compound, symmetry, theory, result
Cs3Ga8Sn, I-4m2, DFT-PBEsol, ρ(300 K) for 8 nm × 8 nm wire 154.8 μΩ·cm
Al2LiNi, Fm-3m, DFT-PBEsol, ρ(300 K) for 8 nm × 8 nm wire 14.1 μΩ·cm; phonon-limited mass resistivity at 300 K 19.7 μΩ cm g/cm³
MgPd2Zn, P4/mmm, DFT-PBEsol, ρ(300 K) for 8 nm × 8 nm wire 11.7 μΩ·cm
Al2Ga2Sr, I4/mmm, DFT-PBEsol, ρ(300 K) for 8 nm × 8 nm wire 34.5 μΩ·cm
AgAs2Cd4Rb, R-3m, DFT-PBEsol, ρ(300 K) for 8 nm × 8 nm wire 24.1 μΩ·cm
LiNiSiZn, F-43m, DFT-PBEsol, ρ(300 K) for 8 nm × 8 nm wire 17.0 μΩ·cm
GaNi4Sr, P-6m2, DFT-PBEsol, ρ(300 K) for 8 nm × 8 nm wire 34.8 μΩ·cm
B2 ScPt, Pm-3m, DFT-PBEsol, ρ(300 K) for 8 nm × 8 nm wire 24.6 μΩ·cm